crystal, symmetry, case, theory, remark, result
Ba₂Sr(AsO₄)₂, R3̄m, free carriers (electrons), r²SCAN with spin–orbit coupling, -, S at carrier concentration 1e+18 cm⁻³ and T = 300 K -385 μV/K; S at carrier concentration 1e+19 cm⁻³ and T = 300 K -197 μV/K; S at carrier concentration 1e+20 cm⁻³ and T = 300 K -61 μV/K
warwickite MgScO(BO₃), -, free carriers (electrons), r²SCAN with spin–orbit coupling, -, S at carrier concentration 1e+18 cm⁻³ and T = 300 K -652 μV/K; S at carrier concentration 1e+19 cm⁻³ and T = 300 K -454 μV/K; S at carrier concentration 1e+20 cm⁻³ and T = 300 K -258 μV/K; S at carrier concentration 1e+21 cm⁻³ and T = 300 K -76 μV/K
Sr7W4O19, C2/m, electrons, HSE06 with spin–orbit coupling, -, S at carrier concentration 1e+18 cm⁻³ and T = 300 K -652 μV/K; S at carrier concentration 1e+19 cm⁻³ and T = 300 K -454 μV/K; S at carrier concentration 1e+20 cm⁻³ and T = 300 K -255 μV/K; S at carrier concentration 1e+21 cm⁻³ and T = 300 K -69 μV/K
Ba2CaWO6, I4/m, holes, r²SCAN with spin–orbit coupling, -, S at carrier concentration 1e+18 cm⁻³ and T = 300 K 786 μV/K; S at carrier concentration 1e+19 cm⁻³ and T = 300 K 588 μV/K; S at carrier concentration 1e+20 cm⁻³ and T = 300 K 389 μV/K; S at carrier concentration 1e+21 cm⁻³ and T = 300 K 194 μV/K
SrTe2F10, C2/c, electrons, HSE06 with spin–orbit coupling, -, S at carrier concentration 1e+18 cm⁻³ and T = 300 K -589 μV/K; S at carrier concentration 1e+19 cm⁻³ and T = 300 K -391 μV/K; S at carrier concentration 1e+20 cm⁻³ and T = 300 K -200 μV/K; S at carrier concentration 1e+21 cm⁻³ and T = 300 K -44 μV/K
2-MnP₄, P1̄, free holes, r²SCAN with spin–orbit coupling, "The undoped crystal's own electrons and holes change the coefficient by 10 μV/K or more up to 10¹⁸ per cm³ at 600 K and up to 10²⁰ at 900 K, and the second set's often at heavier doping and lower temperature too. Those values, of which some even have their sign reversed, hang on the gap, and on giving electrons and holes the same relaxation time. r2SCAN usually makes a gap too narrow. HSE06 gives these bands a gap of 1.52 eV", S at carrier concentration 1e+18 cm⁻³ and T = 300 K 574 μV/K; S at carrier concentration 1e+19 cm⁻³ and T = 300 K 378 μV/K; S at carrier concentration 1e+20 cm⁻³ and T = 300 K 199 μV/K; S at carrier concentration 1e+21 cm⁻³ and T = 300 K 100 μV/K
Zn₄SeS₃, R3m, free holes, r²SCAN with spin–orbit coupling, -, S at carrier concentration 1e+18 cm⁻³ and T = 300 K 454 μV/K; S at carrier concentration 1e+19 cm⁻³ and T = 300 K 258 μV/K; S at carrier concentration 1e+20 cm⁻³ and T = 300 K 84 μV/K; S at carrier concentration 1e+21 cm⁻³ and T = 300 K 32 μV/K
Ca4Cu3Zn2P5, P63/mmc, holes, r²SCAN with spin–orbit coupling, "The undoped crystal's own electrons and holes change the coefficient by 10 μV/K or more up to 10¹⁹ per cm³ at 300 K, up to 10¹⁹ at 600 K and up to 10²⁰ at 900 K, and the second set's often at heavier doping and lower temperature too. Those values hang on the gap, and on giving electrons and holes the same relaxation time. r2SCAN usually makes a gap too narrow. HSE06 gives these bands a gap of 0.59 eV", S at carrier concentration 1e+18 cm⁻³ and T = 300 K 128 μV/K; S at carrier concentration 1e+19 cm⁻³ and T = 300 K 185 μV/K; S at carrier concentration 1e+20 cm⁻³ and T = 300 K 57 μV/K
ZnGaAlSe₄, I4̄, free carriers (electrons), r²SCAN with spin–orbit coupling, -, S at carrier concentration 1e+18 cm⁻³ and T = 300 K -287 μV/K; S at carrier concentration 1e+19 cm⁻³ and T = 300 K -117 μV/K; S at carrier concentration 1e+20 cm⁻³ and T = 300 K -55 μV/K
Bi₆MoO₁₂, R3̄, free carriers (electrons), HSE06 with spin–orbit coupling, -, S at carrier concentration 1e+18 cm⁻³ and T = 300 K -500 μV/K; S at carrier concentration 1e+19 cm⁻³ and T = 300 K -308 μV/K; S at carrier concentration 1e+20 cm⁻³ and T = 300 K -163 μV/K; S at carrier concentration 1e+21 cm⁻³ and T = 300 K -90 μV/K
SrCaMo₂O₈, I4̄m2, free holes, HSE06 with spin–orbit coupling, "The holes are so heavy that they may hop rather than move in bands, which the calculation assumes", S at carrier concentration 1e+18 cm⁻³ and T = 300 K 805 μV/K; S at carrier concentration 1e+19 cm⁻³ and T = 300 K 607 μV/K; S at carrier concentration 1e+20 cm⁻³ and T = 300 K 409 μV/K; S at carrier concentration 1e+21 cm⁻³ and T = 300 K 216 μV/K
KNbO₃, Amm2, free carriers (electrons), r²SCAN with spin–orbit coupling, -, S at carrier concentration 1e+18 cm⁻³ and T = 300 K -433 μV/K; S at carrier concentration 1e+19 cm⁻³ and T = 300 K -242 μV/K; S at carrier concentration 1e+20 cm⁻³ and T = 300 K -96 μV/K; S at carrier concentration 1e+21 cm⁻³ and T = 300 K -65 μV/K
Sr₃Ga₃N₅, P1̄, free carriers (electrons), HSE06 with spin–orbit coupling, -, S at carrier concentration 1e+18 cm⁻³ and T = 300 K -311 μV/K; S at carrier concentration 1e+19 cm⁻³ and T = 300 K -134 μV/K; S at carrier concentration 1e+20 cm⁻³ and T = 300 K -36 μV/K
Sr₃Bi₂, R3̄, free carriers (electrons), HSE06 with spin–orbit coupling, -, S at carrier concentration 1e+18 cm⁻³ and T = 300 K -347 μV/K; S at carrier concentration 1e+19 cm⁻³ and T = 300 K -165 μV/K; S at carrier concentration 1e+20 cm⁻³ and T = 300 K -44 μV/K; S at carrier concentration 1e+21 cm⁻³ and T = 300 K -26 μV/K
K₄CaU₃O₁₂, Im3̄m, free carriers (electrons), r²SCAN with spin–orbit coupling, "The undoped crystal's own electrons and holes change the coefficient by 10 μV/K or more up to 10¹⁸ per cm³ at 900 K, and the second set's often at heavier doping and lower temperature too. Those values hang on the gap, and on giving electrons and holes the same relaxation time. r2SCAN usually makes a gap too narrow; The electrons are so heavy that they may hop rather than move in bands, which the calculation assumes", S at carrier concentration 1e+18 cm⁻³ and T = 300 K -764 μV/K; S at carrier concentration 1e+19 cm⁻³ and T = 300 K -566 μV/K; S at carrier concentration 1e+20 cm⁻³ and T = 300 K -368 μV/K; S at carrier concentration 1e+21 cm⁻³ and T = 300 K -173 μV/K
BiSb₃Te₃S₃, Cm, free holes, HSE06 with spin–orbit coupling, -, S at carrier concentration 1e+18 cm⁻³ and T = 300 K 246 μV/K; S at carrier concentration 1e+19 cm⁻³ and T = 300 K 104 μV/K; S at carrier concentration 1e+20 cm⁻³ and T = 300 K 56 μV/K
BaSrHfZrO₆, P2₁, free carriers (electrons), HSE06 with spin–orbit coupling, -, S at carrier concentration 1e+18 cm⁻³ and T = 300 K -471 μV/K; S at carrier concentration 1e+19 cm⁻³ and T = 300 K -281 μV/K; S at carrier concentration 1e+20 cm⁻³ and T = 300 K -133 μV/K; S at carrier concentration 1e+21 cm⁻³ and T = 300 K -50 μV/K
CaBi2SnO6, R3, holes, HSE06 with spin–orbit coupling, "The holes are so heavy that they may hop rather than move in bands, which the calculation assumes", S at carrier concentration 1e+18 cm⁻³ and T = 300 K 789 μV/K; S at carrier concentration 1e+19 cm⁻³ and T = 300 K 590 μV/K; S at carrier concentration 1e+20 cm⁻³ and T = 300 K 392 μV/K; S at carrier concentration 1e+21 cm⁻³ and T = 300 K 190 μV/K
Nb₂Be₁₇, R3̄m, free holes, r²SCAN with spin–orbit coupling, "The undoped crystal's own electrons and holes change the coefficient by 10 μV/K or more up to 10²¹ per cm³ at 300 K, up to 10²¹ at 600 K and up to 10²¹ at 900 K, and the second set's often at heavier doping and lower temperature too. Those values hang on the overlap, and on giving electrons and holes the same relaxation time", S at carrier concentration 1e+18 cm⁻³ and T = 300 K 4 μV/K; S at carrier concentration 1e+19 cm⁻³ and T = 300 K 4 μV/K; S at carrier concentration 1e+20 cm⁻³ and T = 300 K 4 μV/K; S at carrier concentration 1e+21 cm⁻³ and T = 300 K 1 μV/K
Sc₂HfS₅, Cmcm, free carriers (electrons), r²SCAN with spin–orbit coupling, -, S at carrier concentration 1e+18 cm⁻³ and T = 300 K -539 μV/K; S at carrier concentration 1e+19 cm⁻³ and T = 300 K -343 μV/K; S at carrier concentration 1e+20 cm⁻³ and T = 300 K -164 μV/K; S at carrier concentration 1e+21 cm⁻³ and T = 300 K -81 μV/K
LaMgCuP2, P3m1, holes, HSE06 with spin–orbit coupling, -, S at carrier concentration 1e+18 cm⁻³ and T = 300 K 469 μV/K; S at carrier concentration 1e+19 cm⁻³ and T = 300 K 276 μV/K; S at carrier concentration 1e+20 cm⁻³ and T = 300 K 112 μV/K; S at carrier concentration 1e+21 cm⁻³ and T = 300 K 44 μV/K
Bi₂ZnO₄, C2/m, free holes, HSE06 with spin–orbit coupling, -, S at carrier concentration 1e+18 cm⁻³ and T = 300 K 548 μV/K; S at carrier concentration 1e+19 cm⁻³ and T = 300 K 350 μV/K; S at carrier concentration 1e+20 cm⁻³ and T = 300 K 164 μV/K; S at carrier concentration 1e+21 cm⁻³ and T = 300 K 57 μV/K
BiNbO4, C2/c, holes, r²SCAN with spin–orbit coupling, -, S at carrier concentration 1e+18 cm⁻³ and T = 300 K 600 μV/K; S at carrier concentration 1e+19 cm⁻³ and T = 300 K 404 μV/K; S at carrier concentration 1e+20 cm⁻³ and T = 300 K 220 μV/K; S at carrier concentration 1e+21 cm⁻³ and T = 300 K 70 μV/K
BaCu₂SnSe₄, Ama2, free carriers (electrons), HSE06 with spin–orbit coupling, -, S at carrier concentration 1e+18 cm⁻³ and T = 300 K -316 μV/K; S at carrier concentration 1e+19 cm⁻³ and T = 300 K -152 μV/K; S at carrier concentration 1e+20 cm⁻³ and T = 300 K -98 μV/K; S at carrier concentration 1e+21 cm⁻³ and T = 300 K -29 μV/K